Simulation summary

When monoclinic Si2CN4 in Cc, monoclinic is calculated with a learned potential, harmonic, on a structure that the potential relaxed and DFT didn't, the ratio of the lowest phonon gap's upper edge to its lower (1 if there is no gap) by a learned potential is 1.05, the zero-point energy by a learned potential is 123.3 meV per atom and the vibrational entropy at 298 K by a learned potential is 83.3 J/(mol K).
When monoclinic NbRuO5 in P2_1/c, monoclinic is calculated with PET-OMat, harmonic, on a structure that the potential relaxed and DFT didn't, the ratio of the lowest phonon gap's upper edge to its lower (1 if there is no gap) by a learned potential is 1, the zero-point energy by a learned potential is 68.1 meV per atom and the vibrational entropy at 298 K by a learned potential is 126.7 J/(mol K).
When monoclinic NbTa2YLa2O12 in C2/c, monoclinic is calculated with a learned potential, harmonic, on a structure that the potential relaxed and DFT didn't, the ratio of the lowest phonon gap's upper edge to its lower (1 if there is no gap) by a learned potential is 1.02, the zero-point energy by a learned potential is 66.8 meV per atom and the vibrational entropy at 298 K by a learned potential is 358 J/(mol K).
When monoclinic NbTiAgO5 in C2/m, monoclinic is calculated with PET-MAD, harmonic, on a structure that the potential relaxed and DFT didn't, the ratio of the lowest phonon gap's upper edge to its lower (1 if there is no gap) by a learned potential is 1.01, the zero-point energy by a learned potential is 62.9 meV per atom and the vibrational entropy at 298 K by a learned potential is 180.0 J/(mol K).
When monoclinic Ta4Si in P2/c, monoclinic is calculated with PET-MAD, harmonic, on a structure that the potential relaxed and DFT didn't, the ratio of the lowest phonon gap's upper edge to its lower (1 if there is no gap) by a learned potential is 1.32, the zero-point energy by a learned potential is 31.7 meV per atom and the vibrational entropy at 298 K by a learned potential is 173.0 J/(mol K).
When LaNbF7 in P21/c is calculated with PET-MAD, harmonic, on a structure that the potential relaxed and DFT didn't, the ratio of the lowest phonon gap's upper edge to its lower (1 if there is no gap) by a learned potential is 1, the zero-point energy by a learned potential is 50.6 meV per atom and the vibrational entropy at 298 K by a learned potential is 216.9 J/(mol K).
When orthorhombic AlCdSrF7 in Pnma, orthorhombic is calculated with PET-MAD, harmonic, on a structure that the potential relaxed and DFT didn't, the ratio of the lowest phonon gap's upper edge to its lower (1 if there is no gap) by a learned potential is 1.02, the zero-point energy by a learned potential is 52.5 meV per atom and the vibrational entropy at 298 K by a learned potential is 250 J/(mol K).
When orthorhombic ReTaB in Pmma, orthorhombic is calculated with a learned potential, harmonic, on a structure that the potential relaxed and DFT didn't, the ratio of the lowest phonon gap's upper edge to its lower (1 if there is no gap) by a learned potential is 1.78, the zero-point energy by a learned potential is 52.9 meV per atom and the vibrational entropy at 298 K by a learned potential is 72.6 J/(mol K).
When monoclinic Ag24Sb7PS32 in Cm, monoclinic is calculated with a learned potential, harmonic, on a structure that the potential relaxed and DFT didn't, the ratio of the lowest phonon gap's upper edge to its lower (1 if there is no gap) by a learned potential is 1.08, the zero-point energy by a learned potential is 32.5 meV per atom and the vibrational entropy at 298 K by a learned potential is 2528 J/(mol K).
We ran a learned potential, harmonic, on a structure that the potential relaxed and DFT didn't on C40 VSi2 in P6_422, hexagonal and found that its ratio of the lowest phonon gap's upper edge to its lower (1 if there is no gap) by a learned potential is 1, its zero-point energy by a learned potential is 56.5 meV per atom and its vibrational entropy at 298 K by a learned potential is 55.8 J/(mol K). In the lab, VSi2 (P6422) shows a standard entropy of 59 J/(mol K) (hexagonal, 298 K).
We ran PET-MAD, harmonic, on a structure that the potential relaxed and DFT didn't on orthorhombic AlO4N in Pca2_1, orthorhombic and found that its ratio of the lowest phonon gap's upper edge to its lower (1 if there is no gap) by a learned potential is 1.09, its zero-point energy by a learned potential is 104.8 meV per atom and its vibrational entropy at 298 K by a learned potential is 93.6 J/(mol K).
When monoclinic RbHS3 in P2_1, monoclinic is calculated with a learned potential, harmonic, on a structure that the potential relaxed and DFT didn't, the ratio of the lowest phonon gap's upper edge to its lower (1 if there is no gap) by a learned potential is 1.08, the zero-point energy by a learned potential is 72.3 meV per atom and the vibrational entropy at 298 K by a learned potential is 162.5 J/(mol K).
We ran a learned potential, harmonic, on a structure that the potential relaxed and DFT didn't on tetragonal Nb3S2 in I4/mmm, tetragonal and found that its ratio of the lowest phonon gap's upper edge to its lower (1 if there is no gap) by a learned potential is 1, its zero-point energy by a learned potential is 40.1 meV per atom and its vibrational entropy at 298 K by a learned potential is 136.0 J/(mol K).
When LaYCrO6 in P-1 is calculated with PET-MAD, harmonic, on a structure that the potential relaxed and DFT didn't, the ratio of the lowest phonon gap's upper edge to its lower (1 if there is no gap) by a learned potential is 1.07, the zero-point energy by a learned potential is 66.3 meV per atom and the vibrational entropy at 298 K by a learned potential is 195.3 J/(mol K).
When tetragonal ScGeTaN4 in P4_1, tetragonal is calculated with a learned potential, harmonic, on a structure that the potential relaxed and DFT didn't, the ratio of the lowest phonon gap's upper edge to its lower (1 if there is no gap) by a learned potential is 1.03, the zero-point energy by a learned potential is 76.6 meV per atom and the vibrational entropy at 298 K by a learned potential is 114.1 J/(mol K).
When BaZnTi2N4 in Pc is calculated with PET-MAD, harmonic, on a structure that the potential relaxed and DFT didn't, the ratio of the lowest phonon gap's upper edge to its lower (1 if there is no gap) by a learned potential is 1.02, the zero-point energy by a learned potential is 65.8 meV per atom and the vibrational entropy at 298 K by a learned potential is 166.4 J/(mol K).
We ran PET-MAD, harmonic, on a structure that the potential relaxed and DFT didn't on monoclinic AlLa2Se5 in Cm, monoclinic and found that its ratio of the lowest phonon gap's upper edge to its lower (1 if there is no gap) by a learned potential is 1.33, its zero-point energy by a learned potential is 26.8 meV per atom and its vibrational entropy at 298 K by a learned potential is 310.4 J/(mol K).
We ran PET-OMat, harmonic, on a structure that the potential relaxed and DFT didn't on monoclinic AcSbS3 in P2_1/c, monoclinic and found that its ratio of the lowest phonon gap's upper edge to its lower (1 if there is no gap) by a learned potential is 1.16, its zero-point energy by a learned potential is 29.7 meV per atom and its vibrational entropy at 298 K by a learned potential is 187.5 J/(mol K).
When cubic LiBC4N4 in P-43m, cubic is calculated with a learned potential, harmonic, on a structure that the potential relaxed and DFT didn't, the ratio of the lowest phonon gap's upper edge to its lower (1 if there is no gap) by a learned potential is 1.56, the zero-point energy by a learned potential is 117.7 meV per atom and the vibrational entropy at 298 K by a learned potential is 200 J/(mol K).
We ran a learned potential, harmonic, on a structure that the potential relaxed and DFT didn't on monoclinic TeS2O8 in C2, monoclinic and found that its ratio of the lowest phonon gap's upper edge to its lower (1 if there is no gap) by a learned potential is 1.02, its zero-point energy by a learned potential is 94.7 meV per atom and its vibrational entropy at 298 K by a learned potential is 202 J/(mol K).
When tetragonal In2W3Ti5 in P4/mmm, tetragonal is calculated with PET-OMat, harmonic, on a structure that the potential relaxed and DFT didn't, the ratio of the lowest phonon gap's upper edge to its lower (1 if there is no gap) by a learned potential is 1, the zero-point energy by a learned potential is 31.2 meV per atom and the vibrational entropy at 298 K by a learned potential is 329 J/(mol K).
We ran a learned potential, harmonic, on a structure that the potential relaxed and DFT didn't on TiSnO4 in I41md (element: Ti) and found that its ratio of the lowest phonon gap's upper edge to its lower (1 if there is no gap) by a learned potential is 1.02, its zero-point energy by a learned potential is 72.7 meV per atom, its vibrational entropy at 298 K by a learned potential is 102.6 J/(mol K), its mean frequency of Ti's vibrations by a learned potential is 284 cm⁻¹ and its root-mean-square displacement of Ti along one axis at 298 K by a learned potential is 0.083 Å.
When orthorhombic Zn2OCN2 in Pmn2_1, orthorhombic is calculated with PET-MAD, harmonic, on a structure that the potential relaxed and DFT didn't, the ratio of the lowest phonon gap's upper edge to its lower (1 if there is no gap) by a learned potential is 1.13, the zero-point energy by a learned potential is 89.2 meV per atom and the vibrational entropy at 298 K by a learned potential is 116.4 J/(mol K).
When brownmillerite-type In2Sr2O5 is calculated with a learned potential, harmonic, on a structure that the potential relaxed and DFT didn't, the ratio of the lowest phonon gap's upper edge to its lower (1 if there is no gap) by a learned potential is 1.05, the zero-point energy by a learned potential is 52.9 meV per atom and the vibrational entropy at 298 K by a learned potential is 223.2 J/(mol K).